{"compound": "KNaAl2Sb8", "space_group": "P21/m", "method": "hybrid DFT (HSE06)", "calculated least direct gap [eV]": 0.69}
{"compound": "NbSbO4", "space_group": "P-1", "method": "hybrid DFT (HSE06)", "calculated least direct gap [eV]": 3.47, "calculated band gap with spin-orbit coupling [eV]": 3.45, "experimental value": "NbSbO4 (Pna21): band gap 3.1 eV (powder), band gap 3.12 eV (powder)"}
{"compound": "lithium zinc antimonide", "space_group": "F-43m", "method": "DFT (r2SCAN)", "calculated least direct gap [eV]": 1.23, "calculated band gap with spin-orbit coupling [eV]": 1.02}
{"compound": "CaSnCl6", "space_group": "C2/m", "method": "hybrid DFT (HSE06)", "calculated least direct gap [eV]": 3.95, "calculated band gap with spin-orbit coupling [eV]": 3.81, "calculated least direct gap with spin-orbit coupling [eV]": 3.92}
{"compound": "AgZn2AlTe4", "space_group": "I-42m", "method": "hybrid DFT (HSE06)", "calculated least direct gap [eV]": 1.98, "calculated band gap with spin-orbit coupling [eV]": 1.73, "density [g/cm³]": 5.39, "energy above competing phases [meV/atom]": 5}
{"compound": "RbYZnBr6", "space_group": "P312", "method": "hybrid DFT (HSE06)", "calculated least direct gap [eV]": 4.64, "calculated band gap with spin-orbit coupling [eV]": 4.47, "calculated least direct gap with spin-orbit coupling [eV]": 4.48}
{"compound": "Li6GeBr8", "space_group": "Fm-3m", "method": "hybrid DFT (HSE06)", "calculated least direct gap [eV]": 4.21, "calculated band gap with spin-orbit coupling [eV]": 3.92}
{"compound": "CsCeCdSe3", "space_group": "Cmcm", "method": "hybrid DFT (HSE06)", "calculated least direct gap [eV]": 3.11, "experimental value": "band gap 2.4 eV (orthorhombic)"}